crystal  space group  system  functional  surface ionization energy [eV]
scheelite-type LuVO4  I41/a  (001) surface  DFT (r2SCAN)  7.74
LiZr2N3  Cmcm, orthorhombic  (001) slab  DFT (r2SCAN)  4.60